According to r2SCAN+U, Ba$_{3}$V$_{4}$(PO$_{4}$)$_{6}$ (P2$_{1}$, No. 4) has a magnetisation of 0.19 T.
At the r2SCAN+U level, CrMnYO₅ (P2₁/c) shows a magnetisation of 0.80 T.
At the r2SCAN+U level, AcMn2O6 (P-31m) shows a magnetisation of 0.51 T and a spin polarisation at Fermi level of 100 %.
According to r²SCAN, Ba$_{2}$CaBiO$_{6}$ (R$\bar{3}$, No. 148) has a magnetisation of 0.072 T and a spin polarisation at Fermi level of -100 %.